Simulation summary

monoclinic TeSe$_{3}$O$_{8}$ (Pm, monoclinic), ε_[010] = +1%, uniaxial / r²SCAN+D3(BJ) / longest distance from Se to its first shell of neighbours 1.825 Å / mean transverse strain -0.180 %